{"compound": "Na2ScNpS4", "space_group": "P2/m", "method": "DFT (r2SCAN)", "CBM effective mass [m_0]": 0.58}
{"compound": "ZnHgSi2P4", "space_group": "I-4, #82", "method": "DFT (r2SCAN)", "remark": "doubtful", "CBM effective mass [m_0]": 0.34}
{"compound": "BaIn2Si3O10", "space_group": "P21/m, #11", "method": "DFT (r2SCAN)", "CBM effective mass [m_0]": 0.44}
{"compound": "PbC4O4", "space_group": "I41/amd", "method": "DFT (r2SCAN)", "CBM effective mass [m_0]": 1.30}